compound	symmetry	system	theory	remark	result	measured
Al3Ir2NiY3	P-62m	(10-10) surface plane, spin-restricted	r2SCAN	-	surface energy 1.54 J/m2	-
C8H8Cu3Na2O16	P-1	-	r2SCAN+rVV10	-	incompressibility 19 GPa	-
BaCaCo2F8	P-1	(110) surface, ending in 2 F over F, from the bulk band edges	HSE06	-	E_vac − E_CBM 1.78 eV	-
TbSb2	Cmce	-	r2SCAN+rVV10	-	real part of the dielectric function at 633 nm 2.5; ε2 at 633 nm 13	-
Na2SH2Se	Pmc21	-	HSE06	-	theoretical energy band gap 3.80 eV	-
PbAgAc	P63mc	-	HSE06	-	theoretical energy band gap 0.00 eV	-
ZnCu2GeTe3S	Cm	-	r2SCAN	-	mean atomic volume 24.8 Å³ per atom	-
cuprite (Cu2O)	-	O vacancy paired with Cu-site Mg	HSE06	the host may rearrange around Mg_Cu(-1)	complex binding energy (Mg_Cu⁻¹ + V_O⁰ ⇌ (Mg_Cu–V_O)⁻¹, energy cost of separating the pair) 0.40 eV	-
MoZn2O5	C2	at 6 gigapascals	PBEsol	-	minimum optical phonon frequency ω_min at the Γ point (imaginary modes negative) 111.1 1/cm	-
InGaSe3	P61	gap: own, wavelength: 589, thickness: 500	r2SCAN	-	theoretical absorption onset relative to the band gap 0.12 eV; theoretical Kane energy at the minimum direct band gap 1.94 eV; refractive index n (λ = 589 nm) 2.78; Δn(589 nm) 0.049	-
ordered Zr0.25Ti0.75N	R-3m	-	r2SCAN	-	G-modulus 183 GPa; E 451 GPa	-
BaTa2O6	C2/m	-	r2SCAN	-	hull distance 66 meV/atom; cohesive energy Ec 7.11 eV atom⁻¹; crystal density 7.01 g/cm3; DFT+SOC formation energy -3.214 eV atom⁻¹	BaTa2O6 (hexagonal, P6/mmm): density = 7.65 g/cm³ (experimental density)
NiAgCl2F3	C2/c	-	HSE06	-	theoretical energy band gap 1.47 eV	-
TiKBr3	P1	-	r2SCAN+U+rVV10	-	mean atomic volume 30.3 Å³ per atom	-
Mg3CaSiN4	I41/a	Mg-site Al, Wyck. 16f, x/a = 0.03, y/b = 0.09, z/c = 0.56	r2SCAN with HSE06 band edges	-	zero-phonon line energy E_ZPL for capture of a hole by the defect with charge 0 3.53 eV; relaxation energy E_rel (hole capture, initial charge 0) 0.99 eV; mean energy of the phonons coupled to hole capture by a centre of charge 0 59 meV; lower bound on the Huang–Rhys factor S for hole capture in charge state 0 16.7; classical barrier ΔEb for non-radiative hole capture in the 0 charge state 1.64 eV; PL peak position for radiative hole capture by the 0 charge state 2.54 eV	-
ZnPbBe2Te4	P3m1	-	r2SCAN	-	hole conductivity effective mass (directional harmonic mean) 0.411 m_0	-
ScAgNiSn	F-43m	-	HSE06	-	theoretical energy band gap 0.00 eV	-
rutile TiO2	P42/mnm	-	r2SCAN+D4	-	incompressibility 238 GPa	bulk modulus = 217.1 GPa (rutile, isotropic polycrystalline average)
Al2RuPd	Fm-3m	-	optB88-vdW	-	mean atomic volume 14.1 Å³ per atom	-
dolomite CaMgC2O6	-	temp. 600 K	r2SCAN	-	intragranular κ_lat along the a axis (grain size 100 nm) 3.3 W/(m K); κL along b in a single 100 nm grain 3.3 W/(m K); lattice thermal conductivity κL of an individual 100 nm crystallite along the c axis 2.6 W/(m K)	-
GaSbTe3	P21/m	-	r2SCAN+rVV10	-	shortest Ga–Te distance 2.58 Å; shortest Sb–Te distance 2.88 Å	-
SrH4N2	I41/amd	(110) surface plane, slab thickness = 9.6 Å	rSCAN	doubtful: it includes the strain energy of another functional's geometry	surface energy 0.37 J/m2	-
Al2ZnPt2RhZr3	Amm2	-	r2SCAN	-	mean Zr Bader volume 13.8 Å^3; mean Rh Bader volume 27.1 Å^3; mean Pt Bader volume 28.0 Å^3; mean Zn Bader volume 15.1 Å^3; mean Al Bader volume 8.7 Å^3	-
KMgPO4·H2O	Pmn21	-	r2SCAN	-	electron Fröhlich coupling constant 3.34; binding energy of the electron polaron 186 meV; electron polaron mass 0.98 m_0; average energy of the polar longitudinal-optic modes 53 meV	-